DFT results

TiTa2Sb (space group Ama2)
functional: r²SCAN
remark: metallic, and in good metals electrons carry most of the heat
bulk modulus divided by modulus of rigidity: 3.42
vl: 4.43 km/s
transverse sound velocity: 2.03 km/s
Debye sound velocity vD: 2.29 km/s
Debye temperature (ΘD): 260 K
κ_min: 0.69 W/(m K)

orthorhombic Bi2Ca2Mg (space group Cmc21, #36)
functional: r2SCAN+rVV10
bulk modulus divided by modulus of rigidity: 1.54
vl: 3.30 km/s
transverse sound velocity: 1.94 km/s
Debye sound velocity vD: 2.15 km/s
Debye temperature (ΘD): 204 K
κ_min: 0.41 W/(m K)

orthorhombic GdLuS3 (space group Cmcm, #63)
functional: r²SCAN
bulk modulus divided by modulus of rigidity: 2.74
vl: 4.41 km/s
transverse sound velocity: 2.18 km/s
Debye sound velocity vD: 2.45 km/s
Debye temperature (ΘD): 259 K
κ_min: 0.62 W/(m K)

monoclinic Ni6Zn5Zr (space group P2/m, #10)
functional: r²SCAN
remark: metallic, and in good metals electrons carry most of the heat
bulk modulus divided by modulus of rigidity: 3.16
vl: 5.17 km/s
transverse sound velocity: 2.44 km/s
Debye sound velocity vD: 2.75 km/s
Debye temperature (ΘD): 354 K
κ_min: 1.0 W/(m K)

LiCa2Ge3 (space group Pnnm)
functional: r²SCAN
remark: metallic, and in good metals electrons carry most of the heat
bulk modulus divided by modulus of rigidity: 1.33
vl: 5.05 km/s
transverse sound velocity: 3.09 km/s
Debye sound velocity vD: 3.41 km/s
Debye temperature (ΘD): 361 K
κ_min: 0.79 W/(m K)

Fe2Rh3Zn (space group P4/mmm)
functional: r²SCAN
remark: metallic, and in good metals electrons carry most of the heat
bulk modulus divided by modulus of rigidity: 2.06
vl: 5.87 km/s
transverse sound velocity: 3.18 km/s
Debye sound velocity vD: 3.55 km/s
Debye temperature (ΘD): 445 K
κ_min: 1.2 W/(m K)

monoclinic C8H16O5Sn (space group C2/c, #15)
functional: r2SCAN+rVV10
bulk modulus divided by modulus of rigidity: 2.53
vl: 4.08 km/s
transverse sound velocity: 2.07 km/s
Debye sound velocity vD: 2.32 km/s
Debye temperature (ΘD): 334 K
κ_min: 1.1 W/(m K)

triclinic B4O12Sc3Y (space group P-1, #2)
functional: r²SCAN
bulk modulus divided by modulus of rigidity: 2.18
vl: 8.61 km/s
transverse sound velocity: 4.59 km/s
Debye sound velocity vD: 5.13 km/s
Debye temperature (ΘD): 698 K
κ_min: 2.1 W/(m K)